Computed values

Hf2TiGeO8 [Cmmm, orthorhombic] by PBEsol => conventional cell volume 267.1 Å³, number of formula units Z 2
Nb2Ta4Mo3 [P-3m1, trigonal] by r²SCAN+SOC => conventional cell volume (Z = 1) 153.4 Å³
ordered Mg0.5Zn0.5SiP2 [I-4, tetragonal] by WC => conventional cell volume (16 atoms) 316.3 Å³
MnFe3Ni [I4mm, tetragonal] by MEAM (force field) => conventional cell volume 117.8 Å³, number of formula units Z 2, volume per atom 11.78 Å³
In2PAs [R3m] by r²SCAN+D4 => conventional cell volume (hexagonal axes) 321.9 Å³, number of formula units Z 3
TiO2 [P3121] by PBEsol => conventional cell volume 176.9 Å³, number of atoms in the cell 9
MnSbSe2I [C2/m, monoclinic] by r²SCAN+rVV10 => conventional cell volume (Z = 4) 539.2 Å³
Be2BrF3 [C2] by r2SCAN => conventional cell volume (12 atoms) 192.4 Å³, volume per atom 16.03 Å³